ordered In0.5Ga0.5Te (space group I4/mcm) / DFT (r2SCAN) (remark: doubtful: it includes the strain energy of another functional's geometry) / formation energy: -0.3 eV/atom
Cl2IMnTl (space group P21/m) / r2SCAN+U+rVV10 / formation energy: -1.2 eV/atom
protactinium antimonide PaSb2 (space group P4/nmm) / r2SCAN+rVV10 / formation energy: -0.6 eV/atom
intermetallic TiMnIrSn (space group F-43m) / MACE-MPA-0 (machine-learned potential) / formation energy: -0.4 eV/atom
barium niobium bismuth oxide Ba3NbBi3O (space group Pnma) / r2SCANh / formation energy: -1.4 eV/atom
rubidium barium manganese chloride RbBa2MnCl8 (space group P-1) / r2SCAN+U+rVV10 / formation energy: -2.2 eV/atom
magnesium manganese aluminum germanide MgMn3Al2Ge2 (space group P-4m2) / DFT (r2SCAN) / formation energy: -0.1 eV/atom
intermetallic Y2IrCu2 (space group C2/m) / DFT (r2SCAN) / formation energy: -0.5 eV/atom